First-principles data

| Crystal | Symmetry | Functional | Result |
|---|---|---|---|
| BaN2 | No. 62 | r²SCAN+D3 | width of the transparency window above the lowest plasmon 0.00 eV; spectral width of the hyperbolic region 0.00 eV; C* 48; lightness index L* 85; a* (redness/greenness) -3; yellowness (b*) 48 |
| CaPd2Si2 | No. 139 | DFT-r2SCAN | width of the transparency window above the lowest plasmon 0.00 eV; spectral width of the hyperbolic region 0.00 eV; lightness index L* 81; smallest principal plasma frequency ħω_p 5.19 eV |
| KTe | No. 63 | r²SCAN+rVV10 | width of the transparency window above the lowest plasmon 0.72 eV; spectral width of the hyperbolic region 1.06 eV; C* 13; lightness index L* 55; a* (redness/greenness) -10; yellowness (b*) -9 |
| CaHg2 | No. 191 | DFT-r2SCAN | width of the transparency window above the lowest plasmon 0.00 eV; spectral width of the hyperbolic region 0.09 eV; C* 12; lightness index L* 83; a* (redness/greenness) 8; yellowness (b*) 9 |
| B2 AuZn | Pm-3m | DFT-r2SCAN | width of the transparency window above the lowest plasmon 0.00 eV; spectral width of the hyperbolic region 0.00 eV; C* 2; lightness index L* 85; a* (redness/greenness) 1; yellowness (b*) 0.00 |
| SrHg | Pm-3m | DFT-r2SCAN | width of the transparency window above the lowest plasmon 0.00 eV; spectral width of the hyperbolic region 0.00 eV; lightness index L* 85; smallest principal plasma frequency ħω_p 5.43 eV; fraction of incident solar radiation absorbed by a flat surface 28 %; Q_LSP (−ε′/ε″) at 555 nm 1.21 |
| YCBr | C2/m | r²SCAN+rVV10 | width of the transparency window above the lowest plasmon 0.08 eV; spectral width of the hyperbolic region 2.08 eV; C* 15; lightness index L* 63; a* (redness/greenness) 4; yellowness (b*) 14 |
| F2I2Ir | No. 65 | DFT-r2SCAN | width of the transparency window above the lowest plasmon 0.28 eV; spectral width of the hyperbolic region 0.93 eV; C* 8; lightness index L* 66; a* (redness/greenness) -7; yellowness (b*) 4 |